Computed values

Calculations on Y3Zn2Al2Si4As in R3m with r2SCAN yield a net magnetic moment μ of 0.00 μB/atom.
With HSE06+SOC, we obtain for Bi6GeTe10 in R-3m an electrical conductivity per relaxation time σ/τ of the undoped material at 300 K of 0.39 ×10¹⁸ per Ω m s, an electrical conductivity per relaxation time σ/τ of the undoped material at 600 K of 1.8 ×10¹⁸ per Ω m s and an electrical conductivity per relaxation time σ/τ of the undoped material at 900 K of 4.0 ×10¹⁸ per Ω m s.